DFT results

monoclinic CuNb4Te2Se6 (C2/m) was studied in r2SCAN+D4, where its barrier to sliding equals 2.31 meV/Å² and its barrier to sliding, at the harder gap if there are two equals 2.31 meV/Å².